{"compound": "Ta2BeNb3", "space_group": "R-3m", "method": "r2SCAN+rVV10", "DOS within ~0.2 eV of EF [states/eV per atom]": 0.853}
{"compound": "Mg2RhGa6", "space_group": "P-3m1", "method": "DFT (r2SCAN)", "imaginary dielectric function ε2 (interband only) at 0.5 eV": 64, "imaginary dielectric function ε2 (interband only) at 0.75 eV": 60, "imaginary dielectric function ε2 (interband only) at 1 eV": 55, "imaginary dielectric function ε2 (interband only) at 1.25 eV": 46, "imaginary dielectric function ε2 (interband only) at 1.5 eV": 45, "imaginary dielectric function ε2 (interband only) at 2 eV": 27}
{"compound": "Ca2Mg2Au4AlGa", "space_group": "C222", "method": "DFT (r2SCAN)", "volume per atom [A^3/atom]": 21.1}
{"compound": "BaMg2Cu2", "space_group": "I4/mmm", "system": "+1.5% axial strain along [001] at fixed cross-section", "method": "r2SCAN+SOC", "DOS within ~0.2 eV of EF [states/eV per atom]": 0.535, "strain energy Es [meV atom⁻¹]": 0.931, "longitudinal stress in uniaxial tension (+) or compression (−) [GPa]": 0.871}
{"compound": "PbZrF6", "space_group": "Cmme", "method": "DFT (r2SCAN)", "computed Eg^dir (with SOC) [eV]": 5.17}
{"compound": "XeF2", "space_group": "I4/mmm", "system": "P = 2 GPa", "method": "DFT (LDA)", "lowest optical phonon frequency at Γ (imaginary shown as negative) [cm-1]": 158.1}
{"compound": "Cs2KCr2Br7", "space_group": "I4/mmm", "method": "r2SCAN+U+rVV10", "plasma energy [eV]": 1.58, "root-mean-square Fermi velocity [×10⁵ m/s]": 4.33, "resistivity–mean free path product (ρλ) [×10⁻¹⁶ Ω m²]": 107, "plasma frequency along the direction where it is lowest [eV]": 0.18, "highest plasma frequency ωp in any direction [eV]": 1.93, "resistivity scaling figure of merit ρλ for the best axis [×10⁻¹⁶ Ω m²]": 72.0}
{"compound": "Y4AgS2", "space_group": "Cmcm", "method": "DFT (r2SCAN)", "EFG Vzz (Ag) [×10²¹ V/m²]": -9.04, "EFG asymmetry (Ag)": 0.34, "EFG Vzz (S) [×10²¹ V/m²]": -0.34, "EFG asymmetry (S)": 0.99, "magnitude of e²qQ/h at the S site [MHz]": 0.568, "highest nuclear quadrupole resonance frequency of sulfur [MHz]": 0.327}
{"compound": "Co9Al", "space_group": "P4/m", "system": "compare: mixture", "method": "LDA against the same mixture relaxed again", "energy above the competing phase assemblage in the local-density approximation [meV atom⁻¹]": 49}
{"compound": "Ti6AlSb", "space_group": "Amm2", "method": "DFT (r2SCAN)", "elastic constant C11 [GPa]": 232, "elastic constant C12 [GPa]": 79.6, "elastic constant C13 [GPa]": 64.6, "elastic constant C22 [GPa]": 184, "elastic constant C23 [GPa]": 83.1, "elastic constant C33 [GPa]": 210}
{"compound": "C50H60N4S2", "space_group": "P-1", "system": "P = 2 GPa", "method": "PET-OMat-S+D3(BJ) (machine-learned potential)", "remark": "without LO-TO splitting", "maximum zone-center phonon frequency (no LO-TO splitting) [cm-1]": 3163}
{"compound": "K3SiSe3", "space_group": "C2/m", "method": "r2SCAN+rVV10", "electron effective mass along [010] [m0]": 0.41, "effective mass of electrons at an angle of 5° to [10−1] [m0]": 0.42, "effective mass of electrons at an angle of 10° to [101] [m0]": 5.8}
{"compound": "Cmcm Fe3Al2Si4(010) on Pm-3m CsPbF3(100)", "method": "r2SCAN+rVV10", "remark": "this method failed a lab check: work of separation", "work of separation per unit area [J m⁻²]": 1.51}
{"compound": "Ba2DyWO6", "space_group": "C2/m", "method": "r2SCAN+U", "formation enthalpy [eV per atom]": -3.17}
{"compound": "Hf6Co8Be15", "space_group": "Fm-3m", "method": "DFT (r2SCAN)", "mass density [g/cm^3]": 8.42, "formation energy ΔEcp relative to the most competing phases [meV atom⁻¹]": 111, "cohesive energy (E_coh) [eV per atom]": 4.79, "DOS at the Fermi level [per eV per atom]": 0.64}
{"compound": "Ba6Tc2N6O", "space_group": "R-3", "method": "hybrid DFT (HSE06)", "DOS within ~0.4 eV of EF [states/eV per atom]": 0.435}
{"compound": "Ge12Si11", "space_group": "Pm-3n", "method": "r2SCAN+rVV10", "B0 [GPa]": 73}
{"compound": "C9H4FeN2O4", "space_group": "P21/c", "system": "(10-2) surface, ending in OH over H, from the bulk band edges", "method": "r2SCAN+rVV10", "surface EA [eV]": 2.93}
{"compound": "Zr10Bi7", "space_group": "P-31m", "method": "DFT (r2SCAN)", "absorption cross section per unit volume of a small sphere in water from 400 to 700 nm [μm²/μm³]": 15, "absorption cross section per unit volume of a small sphere in water from 700 to 1350 nm [μm²/μm³]": 5.0}
{"compound": "Ca2Pt4Ga3Si", "space_group": "P-4m2", "method": "DFT (r2SCAN)", "EFG Vzz (Ca) [×10²¹ V/m²]": 1.18, "EFG asymmetry (Ca)": 0.13, "magnitude of e²qQ/h at the Ca site [MHz]": 1.17, "highest nuclear quadrupole resonance frequency of calcium [MHz]": 0.249, "EFG Vzz (Si) [×10²¹ V/m²]": -1.74, "EFG asymmetry (Si)": 0.00}
{"compound": "MnPtSe4", "space_group": "C2/m", "method": "PBEsol+DMFT", "maximum dynamically screened moment of a d shell in the paramagnetic state [Bohr magnetons]": 3.509, "max. instantaneous d moment [Bohr magnetons]": 3.707}
{"compound": "CrPt2In", "space_group": "P4/mmm", "system": "(001)-plane biaxial strain: +2.4%", "method": "optB88-vdW", "largest atomic spin magnetic moment [Bohr magnetons]": 3.586}
{"compound": "ordered YGa1.5Al0.5", "space_group": "Cm", "method": "DFT (r2SCAN)", "remark": "metallic, and in good metals electrons carry most of the heat", "B/G": 1.42, "longitudinal wave velocity [km/s]": 5.27, "transverse sound velocity [km/s]": 3.18, "average sound velocity [km/s]": 3.51, "Debye temperature (ΘD) [K]": 383, "lower limit of lattice thermal conductivity [W m-1 K-1]": 0.87}
{"compound": "tokyoite (Ba2MnV2O8(OH))", "system": "at 300 kelvin", "method": "r2SCAN+U", "phonon frequency below which 50% of the heat is carried [cm-1]": 52, "phonon frequency below which 90% of the heat is carried [cm-1]": 314}
{"compound": "La7Cu16ZrO32", "space_group": "P1", "method": "r2SCANh", "remark": "the magnetic order is undecided", "magnetic moment [μ_B/atom]": 0.05}
{"compound": "SrZrN2", "space_group": "P4/nmm", "method": "DFT (r2SCAN)", "ωLO,max [cm-1]": 769}
{"compound": "K3Ir2O6F3", "space_group": "R-3c", "method": "DFT (r2SCAN)", "maximum on-site magnetic moment [Bohr magnetons]": 0.61, "saturation magnetic polarisation Js [T]": 0.00, "energy gain of the FM state over the most stable alternative spin configuration [meV per magnetic atom]": -113}
{"compound": "Sc5Ru4Pd", "space_group": "P4/mmm", "method": "DFT (r2SCAN)", "bare conduction-electron plasma energy Ep [eV]": 5.54, "smallest eigenvalue of the unscreened plasma frequency tensor [eV]": 5.30, "position of the lowest plasmon resonance [eV]": 11.01, "absorptance averaged over the solar spectrum in the opaque limit [%]": 42, "T_lum (film thickness 10 nm) [%]": 34, "hyperbolic window width [eV]": 0.00}
{"compound": "CrWO3", "space_group": "R-3c", "method": "PBEsol+SOC", "DOS within ~0.2 eV of EF [states/eV per atom]": 0.676, "largest atomic spin magnetic moment [Bohr magnetons]": 3.825, "maximum magnitude of the site-projected orbital moment [Bohr magnetons]": 0.047}
{"compound": "MgZn2Ge3", "space_group": "Cmmm", "method": "PBEsol+D3(BJ)", "formation enthalpy [eV per atom]": 0.04}
{"compound": "CaBi2S2F4", "space_group": "I4/mmm", "method": "DFT (r2SCAN)", "remark": "has imaginary modes; without LO-TO splitting", "maximum zone-center phonon frequency (no LO-TO splitting) [cm-1]": 391}
{"compound": "TaRhS4", "space_group": "Pmn21", "method": "r2SCAN+rVV10", "Rh 4d electron count per atom (filled states)": 7.7, "band center ε_4d − E_VBM of occupied Rh states [eV]": -3.08, "Ta 5d electron count per atom (filled states)": 3.6, "S 3p electron count per atom (filled states)": 4.4, "band center ε_3p − E_VBM of occupied S states [eV]": -3.22}